Q: What does r²SCAN with spin–orbit coupling give for Na$_3$B$_3$O$_4$(OH)$_4$ in #9?
A: The r²SCAN energy gap with spin-orbit interaction is 5.48 eV.

Q: What does r²SCAN give for Cd at the Ga position (Cd$_\text{Ga}$) in WCr$_4$Ga in #216 (1-in-4 replacement)?
A: The lattice constant a is 6.744 angstrom, the average nearest-neighbor distance at the 16-coordinate dopant site is 2.845 angstrom and the relative change in mean atomic volume is 1.258 %.

Q: What does r²SCAN give for AcPuZrO$_6$ in #163?
A: The unsigned on-site spin magnetic moment (Pu, w/ SOC) is 2.54 μB.

Q: What does MACE-MPA-0 (machine-learned potential) give for V3MoSi2 in Fmm2?
A: The lowest zone-center optical phonon frequency (negative if imaginary) is 57.62 cm-1.

Task: estimate the r²SCAN+rVV10 result for InZr$_4$S$_8$ in #166.
Answer: ρλ along the worst axis 220 ×10⁻¹⁶ Ω m²

Task: estimate the r²SCAN+rVV10 result for amorphous Ge43Sb18Te39 (remark: a learned potential made the glass).
Answer: mass density ρ$_m$ 5.658 g/cm³, E-modulus 32.615 GPa, ⟨CN⟩ 3.107, average bond distance 2.697 angstrom and ΔE$_{form}$ 0.085 eV per atom

Task: estimate the r²SCAN with HSE06 band edges result for N on O's site in double perovskite Ba2YSbO6 in Fm-3m.
Answer: E$_{ZPL}$ (electron capture, initial charge 0) 3.49 eV, lattice reorganization energy λ (e⁻ capture, initial q = 0) 1.11 eV, ⟨ħω⟩ (e⁻ capture, initial q = 0) 50 meV, lower limit of the Huang-Rhys parameter for electron capture at q = 0 21.9 and PL band maximum ħω_max for radiative capture of a CBM electron in charge state 0 2.38 eV

Q: What does r²SCAN give for BaGaAsO in #186?
A: The in-plane (ab) hole effective mass is 0.43 m₀ and the effective mass of holes in the c direction is 3.4 m₀.